Simulation summary

LDA gives LiNbRuPb (space group F-43m) a volume of the unit cell of 249.5 Å³ and a number of formula units Z of 4. PET-OMAD-S (machine-learned potential) predicts that CsCl-type TiOs has a conventional cell volume of 28.67 Å³ and a number of atoms in the cell of 2. r2SCAN predicts that ordered WTe0.5Se1.5 (space group R3m, rhombohedral) has a unit-cell volume (hexagonal axes) of 840.2 Å³ and a number of atoms in the cell of 36. PET-OMat-S (machine-learned potential) predicts that LaPtSi2 (space group Cmcm, orthorhombic) has a volume of the conventional unit cell of 316.6 Å³, a number of formula units Z of 4 and a volume per atom of 19.79 Å³. r2SCAN+D3(BJ) predicts that BaMg2Bi2 (space group P-3m1) has a cell volume of 168.6 Å³ and a number of formula units Z of 1. SevenNet-0+D3(BJ) (machine-learned potential) gives Bi2SiO5 (space group Cmc2_1, orthorhombic) a conventional cell volume (32 atoms) of 445.6 Å³ and a volume per atom of 13.92 Å³. PET-OMat-S (machine-learned potential) predicts that ZnAs (space group P-1, triclinic) has a unit-cell volume (4 atoms) of 86.74 Å³. r2SCAN gives Mn2FeWO6 (space group R3, rhombohedral) a unit cell volume (hexagonal axes) of 333.0 Å³ and a number of formula units Z of 3. r2SCAN predicts that MgZr8 (space group Cmcm) has a unit-cell volume of 837.4 Å³, a number of formula units Z of 4 and a volume per atom of 23.26 Å³. LDA predicts that Mg2Cd2ZnHgTe6 (space group P1, triclinic) has a unit-cell volume (Z = 2) of 760.3 Å³. PBEsol+U+D4 predicts that ordered ZnTe0.5Se0.5 (space group P-4m2, tetragonal) has a unit cell volume (8 atoms) of 197.5 Å³ and a volume per atom of 24.69 Å³. r2SCAN gives Co3NP (space group Cmcm) a cell volume (20 atoms) of 189.3 Å³. r2SCAN gives K2NiO2 (space group I4/mmm) a unit cell volume of 196.4 Å³ and a number of formula units Z of 2. r2SCAN+rVV10 predicts that ordered PbSe0.25S0.75 (space group R-3m, rhombohedral) has a unit cell volume (hexagonal axes, 24 atoms) of 647.0 Å³ and a volume per atom of 26.96 Å³. PBE gives alabandite (MnS) (remark: not the ground state) a unit cell volume of 131.8 Å³ and a number of formula units Z of 4. PBE0 predicts that CuIn7Si4F24 (space group P-43m) has a unit cell volume of 612.4 Å³, a number of formula units Z of 1 and a volume per atom of 17.01 Å³. PET-MAD-S 1.6 (machine-learned potential) gives Sc3InCr2O12 (space group Amm2, orthorhombic) a conventional cell volume of 422.3 Å³, a number of formula units Z of 2 and a volume per atom of 11.73 Å³. r2SCAN+rVV10 gives TlBiO2 (space group I-4) a unit-cell volume (32 atoms) of 613.4 Å³. BEEF-vdW predicts that NbZnNO (space group P4/nmm, tetragonal) has a conventional cell volume (8 atoms) of 90.62 Å³ and a volume per atom of 11.33 Å³. HSE06 predicts that TaNbZn6 (space group P4/mmm, tetragonal) has a cell volume V of 120.6 Å³ and a number of formula units Z of 1. r2SCAN predicts that MgPtPdSn (space group Pmmm, orthorhombic) has a unit-cell volume (Z = 1) of 67.28 Å³ and a volume per atom of 16.82 Å³. MACE-MPA-0 (machine-learned potential) gives HfRu3Nb2N6 (space group P3m1, trigonal) (remark: doubtful: it relaxed to a cell whose proportions differ from the given one's by over 8%) a unit cell volume (Z = 1) of 137.7 Å³. PET-OMat-S+D3(BJ) (machine-learned potential) gives CoAsS (space group P2_13, cubic) a volume of the conventional unit cell (Z = 4) of 167.7 Å³. PBE gives Ba2ZrSnO6 (space group P4/mmm, tetragonal) a unit cell volume (Z = 1) of 149.4 Å³.